First-principles data

According to DFT (PBEsol), monoclinic Ge5 Mo3 Si1 (C2, No. 5) has a reflectance R at λ = 589 nm of 54.21 %, a RI at 589 nm of 4.968, an extinction coefficient k at 589 nm of 2.789, a RI at 193 nm of 1.924 and an extinction coefficient k at 193 nm of 3.617.